Computed values

1. Ti-Zn-In-Ga compound TiZnInGa in Pmmm, #47: r²SCAN E_above_hull 86 meV/atom, cohesion energy 3.11 eV per atom, DOS at E_F 0.29 per eV per atom, unenhanced Sommerfeld coefficient γ 2.76 mJ/(mol K²), mass density 7.40 g/cm³
2. HfTiCoRh in F-43m: r²SCAN E_above_hull 97 meV/atom, cohesion energy 5.88 eV per atom, DOS at E_F 0.64 per eV per atom, unenhanced Sommerfeld coefficient γ 6.04 mJ/(mol K²), mass density 10.41 g/cm³, SOC-corrected formation energy -0.585 eV per atom
3. Nd2HfS5 (neodymium hafnium sulfide) in Pnma, #62: r²SCAN S_vib(50 K) 23.2 J/(mol K), S_vib(100 K) 76.0 J/(mol K), S_vib(200 K) 173.6 J/(mol K), S_vib(298 K) 244.0 J/(mol K), S_vib(600 K) 377.6 J/(mol K), S_vib(1000 K) 477.6 J/(mol K)
4. GdCoC2 (gadolinium cobalt carbide) in Amm2, #38: r²SCAN E_above_hull 14 meV/atom, cohesion energy 6.33 eV per atom, DOS at E_F 0.32 per eV per atom, unenhanced Sommerfeld coefficient γ 3.00 mJ/(mol K²), mass density 8.15 g/cm³
5. TiO (titanium oxide) in Pmm2, #25: r2SCAN+U E_above_hull 75 meV/atom, DOS at E_F 0.06 per eV per atom, unenhanced Sommerfeld coefficient γ 0.28 mJ/(mol K²), mass density 4.24 g/cm³ [measured: TiO (phase not stated): density 4.95 g/cm³ (298 K)]
6. Sr5Bi2Te2 in R3: r2SCAN+rVV10, harmonic ratio of the frequencies just above and just below the lowest phonon gap in r2SCAN (1 for a gapless spectrum) 1, zero-point energy (r2SCAN) 16.7 meV/atom, S_vib(298 K, r2SCAN) 429.3 J/(mol K)
7. La2Au3GaGe4 in P-4m2: r²SCAN E_above_hull 50 meV/atom, cohesion energy 4.26 eV per atom, DOS at E_F 0.23 per eV per atom, unenhanced Sommerfeld coefficient γ 5.4 mJ/(mol K²), mass density 9.69 g/cm³, SOC-corrected formation energy -0.629 eV per atom
8. ZrTiGe (zirconium titanium germanide) in I4/mmm, #139, (001) slab, 7.4 Å thick film: PBEsol+DMFT γ_el 9.552 mJ/(mol K²)
9. Mo-Pd-Au compound MoPd2Au2 in P-3m1, #164: r²SCAN E_above_hull 71 meV/atom, cohesion energy 4.15 eV per atom, DOS at E_F 0.85 per eV per atom, unenhanced Sommerfeld coefficient γ 10.00 mJ/(mol K²), mass density 14.5 g/cm³, SOC-corrected formation energy -0.019 eV per atom
10. MnGe2Te4 in R-3m, #166: r2SCAN+rVV10 heat capacity at 50 K and constant volume 83.3 J/(mol K), heat capacity at 100 K and constant volume 137.2 J/(mol K), heat capacity at 200 K and constant volume 163.1 J/(mol K), heat capacity at 298 K and constant volume 169.4 J/(mol K), heat capacity at 600 K and constant volume 173.6 J/(mol K), heat capacity at 1000 K and constant volume 174.3 J/(mol K)
11. CsCuO (cesium copper oxide) in Cmcm, #63: r2SCAN+rVV10, harmonic, at constant volume molar heat capacity at constant volume at 298 K (harmonic, r²SCAN) 65.7 J/(mol K)
12. YBiMg2O6 in R3: r²SCAN S_vib(50 K) 9 J/(mol K), S_vib(100 K) 38 J/(mol K), S_vib(200 K) 114 J/(mol K), S_vib(298 K) 183 J/(mol K), S_vib(600 K) 335 J/(mol K), S_vib(1000 K) 457 J/(mol K)
13. pyrochlore Mn2Lu2O7: r2SCAN+U heat capacity at 50 K and constant volume 30 J/(mol K), heat capacity at 100 K and constant volume 75 J/(mol K), heat capacity at 200 K and constant volume 156 J/(mol K), heat capacity at 298 K and constant volume 204 J/(mol K), heat capacity at 600 K and constant volume 253 J/(mol K), heat capacity at 1000 K and constant volume 266 J/(mol K)
14. CoSe2, (001) film, about 10 Å thick, with S for the outermost Se: PBEsol+DMFT γ_el 9.447 mJ/(mol K²)
15. Mg-Pd compound Mg2Pd13 in P-1, #2: r²SCAN E_above_hull 26 meV/atom, cohesion energy 4.03 eV per atom, DOS at E_F 1.16 per eV per atom, unenhanced Sommerfeld coefficient γ 41.1 mJ/(mol K²), mass density 10.53 g/cm³
16. Zn2Sr2SiN4 in C2/c, #15: PET-MAD, harmonic, at constant volume, on a structure that the potential relaxed and DFT didn't MLIP harmonic C_V(298 K) 174.6 J/(mol K)